Simulation summary

tetragonal ScHfIr$_2$ (I4/mmm)
functional: LDA
calculated electronic band gap: 0.00 eV

monoclinic Na$_3$Dy$_2$HoS$_6$ (C2/m)
functional: HSE06
remark: 4f levels left out
calculated electronic band gap: 3.20 eV